Crystal, Symmetry, Functional, Result
Ag12In3Au, No. 229, DFT (r2SCAN), cell volume (32 atoms) 579.0 Å³; volume per atom 18.10 Å³
YCuNiGe2, No. 119, DFT (PBEsol), cell volume (Z = 2) 159.4 Å³
Mn2CoH7, No. 5, DFT (r2SCAN), unit-cell volume 157.4 Å³; number of atoms in the cell 20
Lu2BiSbO6, No. 146, PET-MAD-S 1.6 (machine-learned potential), unit cell volume (hexagonal axes) 481.7 Å³; number of formula units Z 3
In3SbS4, No. 31, r²SCAN+rVV10, unit cell volume 817.0 Å³; number of formula units Z 4; volume per atom 25.53 Å³
La2PbZrO6, No. 146, hybrid DFT (HSE06), unit-cell volume (hexagonal axes) 490.6 Å³; number of atoms in the cell 30
Sc2HfZrRh12, No. 139, DFT (PBEsol), volume of the conventional unit cell 472.9 Å³; number of atoms in the cell 32
Sc5AuCu4, P4/mmm, r²SCAN+D3(BJ), cell volume V 170.7 Å³; number of atoms in the cell 10
CdPtF6, No. 163, SevenNet-0 (machine-learned potential), unit cell volume 231.3 Å³; number of atoms in the cell 16
nitrogen trifluoride, No. 148, r²SCAN+rVV10, volume of the unit cell (hexagonal axes) 324.5 Å³; number of formula units Z 6
Sc6InAgZn4, No. 139, DFT (r2SCAN), unit-cell volume 465.2 Å³; number of formula units Z 2
HfTa2, No. 227, SevenNet-l3i5 (machine-learned potential), volume of the conventional unit cell (Z = 8) 482.4 Å³; volume per atom 20.10 Å³
Zr3Ti4N7, No. 160, MACE-MPA-0 (machine-learned potential), unit cell volume (hexagonal axes) 450.0 Å³; number of formula units Z 3; volume per atom 10.71 Å³
LaRhGe3, No. 107, MACE-MPA-0 (machine-learned potential), cell volume V 202.6 Å³; number of formula units Z 2; volume per atom 20.26 Å³
V3WSi2C2, No. 156, r²SCAN+SOC, unit cell volume (8 atoms) 93.00 Å³; volume per atom 11.62 Å³
ThHSe, No. 129, r²SCAN+rVV10, unit cell volume 108.4 Å³; number of formula units Z 2; volume per atom 18.06 Å³
Fe2PtPdNi2, No. 10, MACE-MPA-0 (machine-learned potential), volume of the conventional unit cell 79.09 Å³; number of formula units Z 1
Zr2TiSnO8, Pmma, MACE-MPA-0 (machine-learned potential), volume of the conventional unit cell (Z = 2) 300.9 Å³; volume per atom 12.54 Å³
TaRuCN, No. 174, DFT (PBEsol), unit-cell volume (12 atoms) 131.7 Å³
Sn3Ge, No. 115, DFT (r2SCAN), cell volume 128.2 Å³; number of formula units Z 1
PbGeTi2O6, I4mm, MACE-MPA-0 (machine-learned potential), unit cell volume 285.3 Å³; number of formula units Z 2; volume per atom 14.27 Å³
Hf2NiSi2, No. 12, DFT (r2SCAN), conventional cell volume (20 atoms) 309.2 Å³
Pb3Mg2Se2Te3, Immm, MACE-MPA-0 (machine-learned potential), volume of the conventional unit cell 598.4 Å³; number of atoms in the cell 20
RbCaLuF6, No. 174, DFT (r2SCAN), cell volume V (Z = 1) 122.0 Å³